{"compound": "rhombohedral bismuth(01-12)/cubic titanium nitride (100) stack", "method": "r2SCAN+rVV10", "work of separation [J/m2]": 0.806, "minimum atom–atom distance between film and substrate [Å]": 3.22, "contact potential [eV]": 1.29}
{"compound": "orthorhombic InGaN2(100) [wurtzite (11-20)]/tetragonal magnesium germanium phosphide (100) stack", "method": "r2SCAN+rVV10", "work of separation [J/m2]": 1.85, "minimum atom–atom distance between film and substrate [Å]": 1.72, "interface dipole potential [eV]": -1.14}
{"compound": "quartz-type germanium dioxide (0001) covered by cadmium(0001)", "method": "r2SCAN+rVV10", "remark": "this method failed a lab check: a work of adhesion's change between two substrates", "work of separation [J/m2]": 0.360, "work of adhesion (capped at twice the metal surface energy) [J/m2]": 0.359, "Young's contact angle [°]": 103}
{"compound": "cubic thallium chloride (110)/orthorhombic yttrium fluoride (010) stack", "method": "r2SCAN+rVV10", "work of separation [J/m2]": 0.32, "minimum atom–atom distance between film and substrate [Å]": 2.80, "interface dipole potential [eV]": -0.47}
{"compound": "tetragonal silver aluminum sulfide (103)/tetragonal copper indium sulfide (103) stack", "method": "r2SCAN+rVV10", "work of separation [J/m2]": 1.78, "minimum atom–atom distance between film and substrate [Å]": 2.27, "interface dipole potential [eV]": 0.656}
{"compound": "tetragonal Bi2OS2(001)/cubic rubidium bromide (100) stack", "method": "r2SCAN+rVV10", "work of separation [J/m2]": 0.241, "minimum atom–atom distance between film and substrate [Å]": 3.42, "interface dipole potential [eV]": 0.520}
{"compound": "cubic sodium(110)/cubic ScRh3(110) stack, lattice match 4", "method": "r2SCAN+rVV10", "work of separation [J/m2]": 1.70, "minimum atom–atom distance between film and substrate [Å]": 2.83, "contact potential [eV]": -1.49}
{"compound": "cubic molybdenum(110)/monoclinic yttrium tantalate (010) stack", "method": "r2SCAN+rVV10", "remark": "this method failed a lab check: work of separation", "work of separation [J/m2]": 1.37}
{"compound": "titanium carbide (001) covered by chromium(110)", "method": "r2SCAN+rVV10", "work of separation [J/m2]": 3.47, "work of adhesion (capped at twice the metal surface energy) [J/m2]": 3.47, "Young's contact angle [°]": 84, "separation between the metal and substrate slabs [Å]": 1.61}
{"compound": "cubic rubidium calcium fluoride (100)/tetragonal manganese(II) fluoride (100) stack", "method": "r2SCAN+rVV10", "work of separation [J/m2]": 0.717, "minimum atom–atom distance between film and substrate [Å]": 2.05, "interface dipole potential [eV]": -3.18}
{"compound": "F-43m InSb(110) on F-43m ZnS(110)", "method": "r2SCAN+rVV10", "work of separation [J/m2]": 0.25, "minimum atom–atom distance between film and substrate [Å]": 2.57, "interface dipole potential [eV]": -0.25}
{"compound": "tetragonal NaMgAs(001)/tetragonal zirconia(100) stack, lattice match 2", "method": "r2SCAN+rVV10", "work of separation [J/m2]": 0.757, "minimum atom–atom distance between film and substrate [Å]": 2.16, "interface dipole potential [eV]": -0.639}
{"compound": "cubic indium phosphide (110)/cubic magnesium ditelluride (110) stack", "method": "r2SCAN+rVV10", "work of separation [J/m2]": 0.78, "minimum atom–atom distance between film and substrate [Å]": 2.52, "interface dipole potential [eV]": 0.00}
{"compound": "dititanium nitride (110) covered by yttrium(0001)", "method": "r2SCAN+rVV10", "work of separation [J/m2]": 2.64, "work of adhesion (capped at twice the metal surface energy) [J/m2]": 2.42, "Young's contact angle [°]": 0, "separation between the metal and substrate slabs [Å]": 1.99}
{"compound": "cubic sodium sulfide (110)/cubic silicon(110) stack, lattice match 3", "method": "r2SCAN+rVV10", "work of separation [J/m2]": 1.10, "minimum atom–atom distance between film and substrate [Å]": 2.23, "interface dipole potential [eV]": -1.92}
{"compound": "P-3m1 AgScSe2(10-10) on I4/mmm Bi2O2Te(101)", "method": "r2SCAN+rVV10", "work of separation [J/m2]": 0.76, "minimum atom–atom distance between film and substrate [Å]": 1.98}
{"compound": "R-3m KYS2(0001) on I4/mmm KAgO(110)", "method": "r2SCAN+rVV10", "work of separation [J/m2]": 0.355, "minimum atom–atom distance between film and substrate [Å]": 2.62, "interface dipole potential [eV]": -1.70}
{"compound": "polar orthorhombic hafnia-type hafnium oxide (100) covered by cobalt aluminide (110)", "method": "r2SCAN+rVV10", "remark": "this method failed a lab check: a work of adhesion's change between two substrates", "work of separation [J/m2]": 1.55, "work of adhesion (capped at twice the metal surface energy) [J/m2]": 1.55, "Young's contact angle [°]": 115}
{"compound": "cubic aluminum(110)/orthorhombic YGe(010) stack", "method": "r2SCAN+rVV10", "work of separation [J/m2]": 2.04, "minimum atom–atom distance between film and substrate [Å]": 2.61, "contact potential [eV]": 1.69}
{"compound": "trigonal titanium diselenide (0001)/cubic calcium fluoride (111) stack", "method": "r2SCAN+rVV10", "remark": "this method failed a lab check: work of separation", "work of separation [J/m2]": 0.244}
{"compound": "cubic YAg(110)/tetragonal tungsten trioxide (001) stack", "method": "r2SCAN+rVV10", "remark": "this method failed a lab check: work of separation", "work of separation [J/m2]": 3.04}
{"compound": "trigonal calcium metaantimonate (10-11)/indium monoselenide (0001) [P63/mmc] stack", "method": "r2SCAN+rVV10", "work of separation [J/m2]": 0.30, "minimum atom–atom distance between film and substrate [Å]": 2.83, "interface dipole potential [eV]": 0.40}
{"compound": "Fm-3m Pb(111) on P6/mmm YGa2(0001)", "method": "r2SCAN+rVV10", "work of separation [J/m2]": 1.89, "minimum atom–atom distance between film and substrate [Å]": 3.08, "contact potential [eV]": 0.0103}
{"compound": "cubic lutetium nitride (100)/orthorhombic zinc germanium nitride (010) stack", "method": "r2SCAN+rVV10", "work of separation [J/m2]": 1.28, "minimum atom–atom distance between film and substrate [Å]": 1.92, "interface dipole potential [eV]": -1.44}
{"compound": "Im-3 IrAs3(100) on Fd-3m Si(100)", "method": "r2SCAN+rVV10", "work of separation [J/m2]": 2.28, "minimum atom–atom distance between film and substrate [Å]": 2.31, "interface dipole potential [eV]": 0.67}
{"compound": "tetragonal dimolybdenum boride (001)/cubic nickel(100) stack", "method": "r2SCAN+rVV10", "work of separation [J/m2]": 6.29, "minimum atom–atom distance between film and substrate [Å]": 2.09, "contact potential [eV]": 0.03}
{"compound": "cubic beryllium telluride (110)/orthorhombic AlInN2(100) [wurtzite (11-20)] stack", "method": "r2SCAN+rVV10", "work of separation [J/m2]": 1.38, "minimum atom–atom distance between film and substrate [Å]": 1.53, "interface dipole potential [eV]": 0.632}
{"compound": "titanium monosilicide (210) covered by lead(111)", "method": "r2SCAN+rVV10", "work of separation [J/m2]": 1.16, "work of adhesion (capped at twice the metal surface energy) [J/m2]": 0.93, "Young's contact angle [°]": 0, "separation between the metal and substrate slabs [Å]": 2.32}
{"compound": "hexagonal calcium monophosphide (10-10)/tetragonal copper gallium diselenide (110) stack", "method": "r2SCAN+rVV10", "work of separation [J/m2]": 1.28, "minimum atom–atom distance between film and substrate [Å]": 2.23, "interface dipole potential [eV]": -1.98}
{"compound": "orthorhombic zirconia(100)/tetragonal barium triselenide (001) stack", "method": "r2SCAN+rVV10", "work of separation [J/m2]": 0.637, "minimum atom–atom distance between film and substrate [Å]": 2.57, "interface dipole potential [eV]": -0.148}
{"compound": "cubic PrMg(110)/rhombohedral lanthanum aluminate (10-14) stack", "method": "r2SCAN+rVV10", "remark": "this method failed a lab check: work of separation", "work of separation [J/m2]": 2.40}
{"compound": "hexagonal ruthenium(10-10)/hexagonal SrAgP(10-10) stack", "method": "r2SCAN+rVV10", "remark": "this method failed a lab check: work of separation", "work of separation [J/m2]": 2.33}